{"formula": "BaCo6Ga12", "sg": "R-3m", "xc": "DFT (r2SCAN)", "formation energy [eV per atom]": -0.2}
{"formula": "corundum-type V₂O₃", "experiment": "formation enthalpy = -1239 kJ/mol (298 K)", "xc": "r²SCAN+D4", "formation energy [eV per atom]": -2.7}